r²SCAN run on orthorhombic Ga8Ir3Yb3 in Immm finished: ΔE_hull = 77 meV per atom, E_coh = 4.23 eV per atom, density of states at the Fermi energy = 0.89 per eV per atom, γ_bare = 29.5 mJ/(mol K²), crystal density = 11 g/cc, formation enthalpy with spin-orbit coupling = -0.655 eV per atom
r2SCAN+rVV10 run on tetragonal Bi4Pd3CaSr2 in P-4m2 finished: ΔE_hull = 76 meV per atom, E_coh = 3.66 eV per atom, density of states at the Fermi energy = 0.51 per eV per atom, γ_bare = 11.9 mJ/(mol K²), crystal density = 8.39 g/cc, formation enthalpy with spin-orbit coupling = -0.671 eV per atom